Simulation summary

* orthorhombic Si2B11P [No. 36]: the RPA on formation and cohesion (on r2SCAN's orbitals) RPA atomization energy per atom 5.36 eV/atom, RPA-calculated E_form -0.09 eV/atom